MgO6ThU in P-31c / r2SCAN / distance to the next conduction band 0.00 eV / hole mass 1.7 m_e / hole density of states mass 1.7 m_e / effective density of valence states at 300 K 5.7e+19 per cm³ / distance to the next valence band 0.28 eV
LiDy2CuO2Se2 in P-4m2 / r2SCAN / distance to the next conduction band 0.03 eV / hole mass 0.99 m_e / hole density of states mass 2.9 m_e / effective density of valence states at 300 K 1.3e+20 per cm³